Task: estimate the r²SCAN+rVV10 result for K2ScSbTe4 (P2/m).
Answer: electron density of states mass 0.52 m_e, effective density of conduction states at 300 K 9.4e+18 per cm³, distance to the next conduction band 0.09 eV, hole mass 0.88 m_e, hole density of states mass 1.9 m_e and effective density of valence states at 300 K 6.7e+19 per cm³

Task: estimate the r2SCAN result for B4 Gd1 Re1 (Pbam).
Answer: energy of formation -0.60 eV/atom

Task: estimate the r²SCANh result for Be1 Mg1 Se2 (Pna21).
Answer: energy of formation -1.20 eV/atom

Task: estimate the r²SCAN+U result for Cr1 O6 Ru1 Sr2 (C2/m).
Answer: effective density of valence states at 300 K 4.7e+20 per cm³, distance to the next valence band of its spin 0.00 eV and distance to the valence top of the other spin 0.06 eV

Q: What does HSE06 give for W2 Zr3 (I4/mmm) (at the lattice parameters of Ta3W2)?
A: The lowest optical phonon at the zone centre (negative if imaginary) is 65.64 cm⁻¹.

Task: estimate the r²SCAN with HSE06 band edges result for carbon incorporated on the oxygen sublattice (C_O) in Ba8 In8 O19 (Cm) (4b site (0.28, 0.39, 0.22)).
Answer: transition level below conduction band (+4/+3) 2.14 eV, transition level above valence band (+3/+2) 0.98 eV, transition level below conduction band (+3/+2) 1.53 eV, transition level above valence band (+2/+1) 1.58 eV and transition level below conduction band (+2/+1) 0.93 eV

Task: estimate the r2SCAN result for half-Heusler TiIrSb (F-43m) (remark: signs depend on the cell's orientation).
Answer: piezoelectric strain coefficient (d14) -12.7 pC/N

Q: What does r²SCANh give for Mg3MnTe4 (P-3m1)?
A: The volume is 26.1 Å³/atom.

Q: What does r2SCAN give for Mn2 Se4 Zr1 (P4122)?
A: The nearest neighbours (Mn–Se) is 2.50 Å and the nearest neighbours (Zr–Se) is 2.64 Å.

Q: What does r2SCAN give for C4 Ir1 Sr3 (C2/m)?
A: The states at Fermi level with spin-orbit coupling is 0.29 per eV per atom.

Q: What does r²SCAN+rVV10 give for Hf2GeSb3 (P-4m2)?
A: The net moment is 0.00 μB/atom.

Task: estimate the r2SCAN result for Ba1 Ir1 La2 (R-3m).
Answer: states at Fermi level with spin-orbit coupling 0.74 per eV per atom

Q: What does G₀W₀@r²SCAN give for Ag6 Cu2 F32 K5 Tb1 (P2) (remark: 4f levels left out)?
A: The least direct gap by G0W0 from r2SCAN is 5.66 eV and the excess of the least direct gap over the band gap by G0W0 from r2SCAN is 0.02 eV.

Task: estimate the r²SCAN+rVV10 result for SrS(100) (Fm-3m)/Ag2GeS3(100) (Cmc21).
Answer: work of separation 0.452 J/m², shortest distance across 2.49 Å and interface dipole -0.955 eV

Q: What does HSE06 give for Al2 Ge1 O4 (Ama2)?
A: The electronic permittivity is 3.03, the refractive index is 1.74, the birefringence is 0.108, the reflectance below the gap is 0.073 and the electronic polarisability is 9.28 Å³ per formula unit.

Q: What does r2SCAN give for a-Si0.73C0.27 (mass density 2.516 g cm⁻³) (remark: a learned potential made the glass)?
A: The static dielectric constant is 18.912.

Task: estimate the PBEsol result for Al1 Mo4 Ti5 (P4/mmm) (remark: without LO-TO splitting).
Answer: top optical phonon 318 cm-1

Q: What does r2SCAN give for Ag2CuAl5 (Cmmm) (-0.75% biaxial strain in the (010) plane)?
A: The density of states within about 0.2 eV of the Fermi level is 0.323 states/eV per atom, the energy relative to the unstrained cell is 1.323 meV/atom and the mean in-plane stress, positive in tension is -1.735 GPa.

Q: What does r2SCAN give for Cu1 In1 Mg2 (I4/mmm)?
A: The states at the Fermi level per eV per atom of its element (Cu 3d) is 0.068, the states at the Fermi level per eV per atom of its element (In 5s) is 0.090 and the states at the Fermi level per eV per atom of its element (In 5p) is 0.46.

Q: What does r2SCAN give for Na5Zr2F13 (C2/m)?
A: The mean Bader basin volume (Na) is 8.3 Å³, the mean Bader basin volume (Zr) is 9.7 Å³ and the mean Bader basin volume (F) is 15.4 Å³.

Task: estimate the r2SCAN result for As1 Au1 Se1 (P21/m).
Answer: volume 20.8 Å³/atom

Task: estimate the r2SCAN result for iridium-193 Mössbauer spectra of In1 Ir2 O6 (P21/m).
Answer: isomer shift against Ir metal (Ir) -0.44 mm/s

Q: What does r2SCAN give for B2 Ir1 Ru1 Y1 (I-4m2)?
A: The states at the Fermi level per eV per atom of its element (Y 4d) is 0.28, the states at the Fermi level per eV per atom of its element (Ru 4d) is 0.21, the states at the Fermi level per eV per atom of its element (Ir 5d) is 0.14 and the states at the Fermi level per eV per atom of its element (B 2p) is 0.11.

Task: estimate the HSE06 + spin-orbit coupling result for hole carriers in S1 Te1 Zn2 (P-4m2).
Answer: highest power factor over relaxation time (300 K) 13 ×10¹⁰ W/(m K² s), highest power factor over relaxation time (600 K) 47 ×10¹⁰ W/(m K² s) and highest power factor over relaxation time (900 K) 83 ×10¹⁰ W/(m K² s)

Task: estimate the r2SCAN result for NpAsS (P21/m).
Answer: bulk modulus 76 GPa

Task: estimate the r2SCAN result for hilgardite-type Ca2B5O9Br.
Answer: bulk modulus 74 GPa

Task: estimate the r2SCAN result for β-AgI3O8.
Answer: energy above hull 0.0 meV/atom, cohesive energy 2.71 eV/atom, density 5.22 g/cm³ and formation energy with spin-orbit coupling -0.249 eV/atom

Q: What does r2SCAN give for HfCuAgZn (F-43m)?
A: The interband ε2 (3 eV) is 12 and the interband ε2 (5 eV) is 13.

Task: estimate the HSE06 result for a hydrogen–nitrogen defect pair (H_i–N_O) in monoclinic gallium sesquioxide.
Answer: binding energy (positive if they attract) (N_O(+2) + H_i(+1) → N_O–H_i(+3)) -0.57 eV, binding energy (positive if they attract) (N_O(+1) + H_i(+1) → N_O–H_i(+2)) -0.23 eV and binding energy (positive if they attract) (N_O(-1) + H_i(+1) → N_O–H_i(0)) 1.53 eV

Task: estimate the r²SCAN with HSE06 band edges result for carbon incorporated on the nitrogen sublattice (C_N) in Ba1 N2 Zr1 (P4/nmm) (2a (0.75, 0.25, 0), allowed μ_i giving the lowest defect ΔH_f).
Answer: formation energy with Fermi level in mid gap 1.69 eV

Task: estimate the rev-vdW-DF2 result for CsTa3Te3 (P63/m).
Answer: net moment 0.00 μB/atom

Task: estimate the r2SCAN result for Ag1 La2 (I4/mmm).
Answer: states at the Fermi level per eV per atom of its element (La 5d) 1.08, states at the Fermi level per eV per atom of its element (La 4f) 0.11 and states at the Fermi level per eV per atom of its element (Ag 4d) 0.072